Calculated properties

Task: estimate the DFT-r2SCAN result for rhombohedral Ba$_2$Pt$_6$GaAs [R-3m, No. 166].
Answer: permittivity at 633 nm (ε1) 5.0 and permittivity at 633 nm (ε2) 18

Q: What does r2SCAN+rVV10 give for monoclinic BaPdAuBi$_2$ [P2$_1$/m, No. 11]?
A: The permittivity at 633 nm (ε1) is 2.3 and the permittivity at 633 nm (ε2) is 13.

Q: What does DFT-r2SCAN give for hexagonal VWIr$_6$ [P-6m2, No. 187]?
A: The permittivity at 633 nm (ε1) is 15 and the permittivity at 633 nm (ε2) is 41.

Q: What does DFT-r2SCAN give for D024 ZrPt$_3$ [P6$_3$/mmc, No. 194]?
A: The permittivity at 633 nm (ε1) is 17 and the permittivity at 633 nm (ε2) is 31.

Q: What does DFT-r2SCAN give for tetragonal LaNiP$_2$ [I-4m2, No. 119]?
A: The permittivity at 633 nm (ε1) is 6.5 and the permittivity at 633 nm (ε2) is 12.

Task: estimate the DFT-r2SCAN result for tetragonal YbHfRh$_2$ [P4/mmm, No. 123].
Answer: permittivity at 633 nm (ε1) -3.4 and permittivity at 633 nm (ε2) 13

Q: What does DFT-r2SCAN give for tetragonal FePd$_4$ [I4/m, No. 87]?
A: The permittivity at 633 nm (ε1) is -16 and the permittivity at 633 nm (ε2) is 26.

Q: What does r2SCAN+rVV10 give for monoclinic Ca$_3$Zn$_2$Sb$_4$ [C2/m, No. 12]?
A: The permittivity at 633 nm (ε1) is 18 and the permittivity at 633 nm (ε2) is 6.1.

Q: What does DFT-r2SCAN give for monoclinic Mg$_6$GaSn$_5$ [P2/m, No. 10]?
A: The permittivity at 633 nm (ε1) is -4.8 and the permittivity at 633 nm (ε2) is 14.

Q: What does DFT-r2SCAN give for trigonal Mg$_2$Pd$_3$Ag [P-3m1, No. 164]?
A: The permittivity at 633 nm (ε1) is -7.5 and the permittivity at 633 nm (ε2) is 12.

Task: estimate the DFT-r2SCAN result for monoclinic Sr$_2$Ni$_5$B$_4$ [C2/m, No. 12].
Answer: permittivity at 633 nm (ε1) -3.8 and permittivity at 633 nm (ε2) 17

Q: What does DFT-r2SCAN give for hexagonal Zr$_4$InC$_2$Sb [P-6m2, No. 187]?
A: The permittivity at 633 nm (ε1) is -1.9 and the permittivity at 633 nm (ε2) is 16.